RbNa₂P in R3m, rhombohedral / PET-MAD-S 1.6 (machine-learned potential) / unit cell volume (hexagonal axes): 393.1 Å³ / number of atoms in the cell: 12